Cs2PbSn2Te4 (C2/m) was studied in PBEsol, where its directional harmonic mean hole mass ⟨1/mh*⟩⁻¹ equals 0.458 mₑ, its Hill shear modulus equals 10.27 GPa, its modulus of elasticity (Hill average) equals 26.24 GPa, its Poisson's ratio (Hill) equals 0.278 and its longitudinal sound velocity vl (polycrystalline) equals 2.389 km s⁻¹.
Within r²SCAN + SOC, hexagonal Fe3SnGe2 (P6/mmm, hexagonal) is found to have an orbital moment of Sn for c-axis magnetisation of 0.001 Bohr magnetons.
Rb2NaScSb2 (Ibam) was studied in r²SCAN+rVV10, where its shear modulus equals 10.7 GPa, its tensile modulus equals 27.5 GPa, its Poisson's ratio ν equals 0.29, its density equals 3.68 g/cm³, its modulus of hydrostatic compression equals 21.6 GPa and its universal anisotropy index (5G_V/GR + KV/KR − 6) equals 0.93.
Within HSE06, tetragonal AgCuZnTiSe4 (I-4, tetragonal) is found to have a ΔEf of -0.72 eV per atom.